Computed values

Crystal	Space group	Theory	Density of states at the Fermi level with spin-orbit coupling [per eV per atom]
CuNbTe2	P21/m	DFT-r2SCAN	0.33